Computed values

Q: What does r²SCAN give for intermetallic HfAl₁₂ (space group P6₃/m, hexagonal)?
A: The volume of the unit cell is 426.9 Å³ and the number of formula units Z is 2.

Q: What does rMS-RPBEl give for Ca2LaSc (space group P4mm)?
A: The volume of the unit cell (Z = 1) is 152.2 Å³.

Q: What does r²SCAN give for Co3Ir2 (space group C2/m)?
A: The volume of the unit cell is 125.0 Å³ and the number of formula units Z is 2.

Q: What does revTPSS give for the scandium indium gallium oxide ScIn₂GaO₆ (space group R3, rhombohedral)?
A: The volume of the unit cell (hexagonal axes, Z = 3) is 357.6 Å³.

Q: What does PBEsol give for the copper magnesium tin telluride Cu₂MgSnTe₄ (space group I4̄2m, tetragonal)?
A: The volume of the unit cell (16 atoms) is 469.1 Å³.

Task: estimate the r²SCAN result for intermetallic Ta₂NbBe₉ (space group R3̄m, rhombohedral).
Answer: volume of the unit cell (hexagonal axes, Z = 3) 375.5 Å³

Task: estimate the vdW-DF-C09 result for LaAg4 (space group I4/mmm).
Answer: volume of the unit cell (Z = 2) 209.8 Å³

Task: estimate the PBEsol result for the lanthanum indium germanide La₃In₄Ge₂ (space group C2/m, monoclinic).
Answer: volume of the unit cell (Z = 2) 479.0 Å³ and volume per atom 26.61 Å³

Task: estimate the r²SCAN result for K2TlBr3 (space group Immm).
Answer: volume of the unit cell 438.2 Å³, number of formula units Z 2 and volume per atom 36.52 Å³

Task: estimate the PBE+D3(BJ) result for CdO (space group Fm-3m).
Answer: volume of the unit cell (Z = 4) 105.6 Å³

Task: estimate the r²SCAN result for LiYPb (space group P63mc).
Answer: volume of the unit cell 143.3 Å³, number of atoms in the cell 6 and volume per atom 23.89 Å³

Task: estimate the MACE-MPA-0 (machine-learned potential) result for intermetallic Sc₅IrNi₄ (space group P4/mmm, tetragonal).
Answer: volume of the unit cell (Z = 1) 161.9 Å³